Formula, Symmetry, Method, Formation energy relative to the convex hull [meV/atom], Cohesive energy (E_coh) [eV per atom], Total DOS at the Fermi energy [per eV per atom], Sommerfeld constant without mass enhancement [mJ/(mol K²)], D_calc [g/cm³]
YScZnIn, F-43m, r2SCAN, 56, 3.47, 0.74, 7.00, 5.77
Nb4V2Si5, Ibam, r2SCAN, 0.0, 5.99, 0.56, 14.6, 6.35